DFT results

crystal	functional	interfacial work of separation [J/m²]	minimum distance across the interface d_min [Å]	dipole potential step across the interface [eV]
orthorhombic PbBr2 (100) deposited on cubic BAs (100)	r²SCAN+rVV10	0.94	2.08	0.23